crystal & space group & method & result \\
\hline
fluorite-type purple gold & - & PBEsol with spin–orbit coupling & plasma energy 7.0 eV; root mean square Fermi speed 1.05 ×10⁶ m/s; states of both spins at Fermi level 0.31 per eV per atom; electron phonon coupling lambda 0.33; transport electron phonon coupling 0.30; phonon energy below which half of the transport coupling lies 28 meV \\
ScNi & Pm-3m & DFT-r2SCAN & plasma energy 6.6 eV; root mean square Fermi speed 0.63 ×10⁶ m/s; coupling weighted logarithmic mean phonon energy 15 meV; coupling weighted root mean square phonon energy 18 meV; lambda times mean square phonon energy 90 meV²; phonon energy below which half of lambda lies 14 meV \\